Computed values

compound, space group, theory, result
CaCuSi3, "I4mm, #107", r²SCAN+SOC, unit cell volume (10 atoms) 168.1 Å³
Al5As6In, "P31m, #157", r²SCAN, unit cell volume 284.4 Å³; number of formula units Z 1; volume per atom 23.70 Å³